With r²SCAN, we obtain for Ti2PtPdCu2Al2 (P-4m2, No. 115) a volume of the conventional unit cell (8 atoms) of 114.1 Å³.

Calculations on FrPdH2 (Cmcm) with r²SCAN yield a unit cell volume (16 atoms) of 373.1 Å³ and a volume per atom of 23.32 Å³.